Computed values

AlTaO4 (Cmmm) by PBEsol -> cell volume V (12 atoms) 124.2 Å³
aluminum thiophosphate (AlPS₄) (I222) by PBE+D3(BJ) -> cell volume V (12 atoms) 283.0 Å³